Q: What does r2SCAN give for LaRhAl4Ge2 in P4/mmm?
A: The Ge–Ge nearest-neighbor distance is 2.43 Å, the Rh–Al nearest-neighbor distance is 2.52 Å and the La–Ge nearest-neighbor distance is 3.26 Å.

Task: estimate the PBEsol result for GaAl6P4As3 in R3m (-1% biaxial strain in the (11-20) plane).
Answer: min. optical phonon freq. at Γ (imag. as negative) 43.48 1/cm, direction-averaged optical dielectric constant 9.110 and static refractive index n(0) averaged over directions 3.018

Task: estimate the r²SCAN+rVV10 result for C12H8AgN3O3S in P-1.
Answer: average Bader volume of Ag 20.3 Å^3, average Bader volume of C 10.1 Å^3, average Bader volume of O 15.2 Å^3, average Bader volume of N 10.5 Å^3, average Bader volume of H 5.9 Å^3 and average Bader volume of S 22.7 Å^3

Task: estimate the r2SCAN result for AuZn15 intermetallic in P-6m2, No. 187.
Answer: product of resistivity and electron mean free path along the least favourable axis 14.5 ×10⁻¹⁶ Ω m²